First-principles data

PtCu4Al2 (I4/mmm, tetragonal) was studied in DFT-r2SCAN, where its volume of the unit cell (14 atoms) equals 177.9 Å³. Within PBE0, C40 TaSi2 (P6_422, hexagonal) is found to have a volume of the unit cell (9 atoms) of 129.2 Å³. CaC2-I (I4/mmm, tetragonal) was studied in rev-vdW-DF2, where its volume of the unit cell (6 atoms) equals 93.62 Å³. Within DFT-PBEsol, InAlWO6 (P-31c, trigonal) is found to have a volume of the unit cell (18 atoms) of 198.2 Å³. Within DFT-PBEsol, CdAl4As2P2S (Pm, monoclinic) is found to have a volume of the unit cell of 442.8 Å³ and a number of atoms in the cell of 20. Within optB88-vdW, C11b Cr2Al is found to have a volume of the unit cell (Z = 2) of 74.96 Å³ and a volume per atom of 12.49 Å³. MoTi3Si4 (Pmm2, orthorhombic) was studied in PET-OMat-S (machine-learned potential), where its volume of the unit cell equals 119.0 Å³ and its number of atoms in the cell equals 8. Within PET-OMat-S (machine-learned potential), CuCd2ZnO4 (P3m1, trigonal) is found to have a volume of the unit cell (8 atoms) of 115.4 Å³. Within DFT-r2SCAN, CoSeS (Pmn21) is found to have a volume of the unit cell (Z = 2) of 95.28 Å³. Li2C3Se (R32, rhombohedral) was studied in DFT-r2SCAN, where its volume of the unit cell (hexagonal axes) equals 523.8 Å³ and its number of atoms in the cell equals 36. Within DFT-r2SCAN, Ti6Al2Ge (P-62m, hexagonal) is found to have a volume of the unit cell (9 atoms) of 150.9 Å³. RhAuBi2 (P-3m1) was studied in DFT-r2SCAN, where its volume of the unit cell equals 93.80 Å³ and its number of formula units Z equals 1. NaLi7 (Im-3m, cubic) was studied in AM05, where its volume of the unit cell equals 364.2 Å³ and its number of formula units Z equals 2. NaRuFeP2 (C2, monoclinic) was studied in DFT-PBEsol (remark: doubtful: it relaxed to a cell whose proportions differ from the given one's by over 8%), where its volume of the unit cell equals 428.7 Å³, its number of formula units Z equals 6 and its volume per atom equals 14.29 Å³. Within DFT-r2SCAN, TaCu4Al5 (P4/mmm, tetragonal) is found to have a volume of the unit cell (Z = 1) of 135.9 Å³. Within DFT-PBEsol, MoRuIrO6 (P3m1, trigonal) is found to have a volume of the unit cell (9 atoms) of 86.10 Å³. GaGeSb (R-3m) was studied in DFT-HSE06, where its volume of the unit cell (hexagonal axes) equals 486.8 Å³ and its number of atoms in the cell equals 18. Within MACE-MPA-0 (machine-learned potential), YGe3 (I4/mmm, tetragonal) is found to have a volume of the unit cell (Z = 8) of 655.4 Å³. Within r2SCAN+rVV10, Pb5Bi3 (I4/mcm, tetragonal) is found to have a volume of the unit cell of 1005 Å³, a number of formula units Z of 4 and a volume per atom of 31.41 Å³. Within DFT-r2SCAN, Sn3SiGe2 (Imm2, orthorhombic) is found to have a volume of the unit cell (Z = 2) of 339.1 Å³. AcRhO3 (Pnma, orthorhombic) was studied in r2SCAN+rVV10, where its volume of the unit cell (20 atoms) equals 260.0 Å³. MgAgInTe3 (Cm) was studied in DFT-HSE06, where its volume of the unit cell (Z = 2) equals 408.9 Å³. GeSbSe3 (R-3, rhombohedral) was studied in BEEF-vdW, where its volume of the unit cell (hexagonal axes) equals 908.0 Å³, its number of atoms in the cell equals 30 and its volume per atom equals 30.27 Å³. In3Al2N4As (R3m) was studied in DFT-HSE06, where its volume of the unit cell (hexagonal axes, 30 atoms) equals 466.7 Å³. Within DFT (LDA), PtF2Br2 (Cmmm) is found to have a volume of the unit cell of 169.2 Å³, a number of formula units Z of 2 and a volume per atom of 16.92 Å³. Within DFT-r2SCAN, Hg3UO6 (R-3, rhombohedral) is found to have a volume of the unit cell (hexagonal axes) of 1003 Å³, a number of formula units Z of 6 and a volume per atom of 16.72 Å³. CaPdCu (Imma, orthorhombic) was studied in r2SCAN+rVV10+SOC, where its volume of the unit cell (12 atoms) equals 209.1 Å³. Within DFT (LDA), LiLaMo3O8 (P3m1, trigonal) is found to have a volume of the unit cell (13 atoms) of 154.0 Å³ and a volume per atom of 11.85 Å³. Within DFT-r2SCAN, Li2UO4 (C2/m, monoclinic) is found to have a volume of the unit cell of 176.1 Å³, a number of atoms in the cell of 14 and a volume per atom of 12.58 Å³. Within PET-OMat-S (machine-learned potential), PtPdNi2Si4 (Pm) is found to have a volume of the unit cell of 109.1 Å³ and a number of formula units Z of 1. LaGe (Pnma, orthorhombic) was studied in r2SCAN+rVV10, where its volume of the unit cell (Z = 4) equals 213.2 Å³. Ta4C2Se3S (Pm, monoclinic) was studied in rVV10, where its volume of the unit cell equals 175.5 Å³ and its number of atoms in the cell equals 10.